DFT results

Stillinger-Weber (force field) run on trigonal Cd₄SSe₂Te (space group P3m1, trigonal) finished: conventional cell volume = 227.1 Å³, number of formula units Z = 1
r²SCAN run on hexagonal MoHfN₂ (space group P6̄m2, hexagonal) finished: conventional cell volume = 42.99 Å³, number of formula units Z = 1
r²SCAN run on orthorhombic Ge₂ON₂ (space group Cmc2₁, orthorhombic) finished: conventional cell volume = 276.0 Å³, number of formula units Z = 4, volume per atom = 13.80 Å³
SevenNet-0 (machine-learned potential) run on trigonal RuW₂TiN₄ (space group P3̄m1, trigonal) finished: conventional cell volume = 82.58 Å³, number of atoms in the cell = 8
r²SCAN run on NbRh4Zn5 (space group Cmmm) finished: conventional cell volume = 277.2 Å³, number of formula units Z = 2
PET-OMAD-S (machine-learned potential) run on α-Ti (space group P6₃/mmc, hexagonal) finished: conventional cell volume (2 atoms) = 33.44 Å³, volume per atom = 16.72 Å³
r²SCAN run on TiP4O12 (space group Pbcn) finished: conventional cell volume (Z = 4) = 944.5 Å³
PET-MAD-S 1.6 (machine-learned potential) run on Sc6TeSSe (space group Cm) finished: conventional cell volume = 382.8 Å³, number of formula units Z = 2, volume per atom = 21.27 Å³
SevenNet-0 (machine-learned potential) run on simple cubic Sn finished: conventional cell volume (1 atom) = 29.52 Å³
r²SCAN run on Ti7Ir6Pt3N3 (space group Pm-3m) finished: conventional cell volume (Z = 2) = 502.4 Å³, volume per atom = 13.22 Å³
r²SCAN run on orthorhombic Au₄EuSi₂ (space group Cmmm, orthorhombic) finished: conventional cell volume (Z = 2) = 263.9 Å³
PET-OMAD-S (machine-learned potential) run on monoclinic Ru₂Cu₃NaS₆ (space group C2/m, monoclinic) finished: conventional cell volume (24 atoms) = 457.8 Å³